Within HSE, F5SbSr [No. 57] is found to have a computed minimum vertical gap between the valence and conduction bands of 6.31 eV, a computed SOC-corrected band gap of 6.15 eV and a computed direct band gap with SOC of 6.26 eV. Within HSE, Ca2O5Ru [No. 14] is found to have a computed minimum vertical gap between the valence and conduction bands of 1.38 eV and a density of 4.34 g/cm³.